First-principles data

compound & space group & system & method & remark & result \\
\hline
In3PSb2 & I-4m2 & - & hybrid DFT (HSE06) & - & theoretical energy gap 0.31 eV \\
Ge13PSi18 & Pm & - & DFT (r2SCAN) & - & number of electrons in occupied 3p states per P atom 3.5; centroid of the occupied P 3p PDOS (E_F = 0) -5.82 eV \\
BiFO3Te & Pca21 & - & DFT (r2SCAN) & - & ferroelectric switching barrier (upper bound) 339 meV/atom; upper bound on the ideal switching field 146 MV/cm; total-energy difference E(nonpolar reference) − E(polar) 319 meV/atom \\
Ge3La3Pt8 & C2/m & - & DFT (r2SCAN) & metallic, and in good metals electrons carry most of the heat & bulk/shear modulus ratio 3.52; compressional wave velocity 3.72 km s⁻¹; transverse speed of sound 1.69 km s⁻¹; average acoustic velocity 1.91 km s⁻¹; characteristic Debye temperature Θ 211 K; minimum lattice thermal conductivity 0.55 W/(m·K) \\
CaIn2CrF6 & Pmmn & - & r2SCAN+U & - & Weiss temperature θ_W -3.1 K \\
m-HfO2 & - & biaxial ε_∥ = -1.5%, (001) plane & mBJ & doubtful & hole effective mass m_h* harmonically averaged over directions 2.815 m_e \\
InNaO2 & R-3m & - & DFT (r2SCAN) & - & m*_DOS (electrons) 0.30 m_e; CB effective density of states at 300 K 4.2e+18 cm^-3; energy separation to the next conduction band 3.90 eV; hole effective mass m_p* 3.0 m_e; valence-band density-of-states effective mass 11 m_e; effective density of states at the valence band edge at 300 K 8.8e+20 cm^-3 \\
InAsSe3 & R3m & - & r2SCAN+rVV10 & - & density 5.85 g/cc; E_compound − E_competing phases 27 meV/atom; crystal binding energy relative to isolated atoms 3.14 eV/atom \\
InGa2Sb3 & C2 & Hg substituting for In, 1 in 6 & DFT (r2SCAN) & doubtful: it includes the strain energy of another functional's geometry & substitution energy E_sub 0.29 eV \\
stillwellite-type BGeO5Pr & P31 & - & DFT (r2SCAN) & signs depend on the cell's orientation & second harmonic generation (SHG) coefficient d11 1.01 pm/V; second harmonic generation (SHG) coefficient d33 -1.01 pm/V; second harmonic generation (SHG) coefficient d31 0.61 pm/V; second harmonic generation (SHG) coefficient d22 0.58 pm/V \\
GaInRh4Sc2 & P4/mmm & - & DFT (r2SCAN) & - & ΔH_f -0.97 eV/atom \\
AcNiZn2 & Cmcm & - & DFT (r2SCAN) & - & Fermi-level density of states 0.46 per eV per atom \\
Ca2NbN3 & C2/c & - & r2SCAN + spin-orbit coupling & - & intrinsic carrier density at 900 K 1.1e+16 cm^-3 \\
F5GaMg & C2221 & O_F center, on the 4a site, fractional coordinates 0.66, 0, 0 & hybrid DFT (HSE06) & - & (+/0) level relative to the valence band maximum 1.73 eV; (+/0) level's depth below the conduction band minimum 6.61 eV; (0/-) level relative to the valence band maximum 4.41 eV; (0/-) level's depth below the conduction band minimum 3.93 eV \\
Cr2FeTe4 & C2/m & Bi_Te center (5-fold site), 1 of 16 replaced & mBEEF & doubtful: it includes the strain energy of another functional's geometry & substitution energy E_sub 0.92 eV \\
Li3AlF6 & Pna21 & - & DFT (r2SCAN) & - & square root of the per-axis mean-square displacement (MSD) of Li at 0 K 0.088 Å; square root of the per-axis mean-square displacement (MSD) of Al at 0 K 0.045 Å; square root of the per-axis mean-square displacement (MSD) of F at 0 K 0.061 Å \\